Computed values

- monoclinic lanthanum phosphate: r2SCAN+D4 elastic constant C33 194 GPa, elastic constant C44 48.1 GPa, elastic constant C66 48.2 GPa